Computed values

Fe2Be(312) in I4/mcm by r2SCAN meta-GGA → work function Φ 4.5 eV
WC-type VN in P-6m2, (11-20) surface by r2SCAN meta-GGA → work function Φ 4.2 eV [observed: VN (Fm-3m): work function = 3.56 eV]
TaNi2 in I4/mmm, (103) surface, no spin by r2SCAN meta-GGA → work function Φ 4.7 eV
TiRh4In3(001) in I4/mmm, top layer half a plane of In, then 2 Rh by r2SCAN meta-GGA → work function Φ 3.8 eV
HfNb2CN2(100) in I4mm, 9.4 Å thick film by r2SCAN meta-GGA → work function Φ 3.5 eV
gamma2-CoZn13(001), top layer half a plane of Zn, then 2 Zn by r2SCAN meta-GGA → work function Φ 4.3 eV
Co2Al in P-3m1, (01-12) surface by r2SCAN meta-GGA → work function Φ 4.9 eV
CaPtAs(116) in I4_1md, top layer Pt, then Ca by r2SCAN meta-GGA → work function Φ 4.0 eV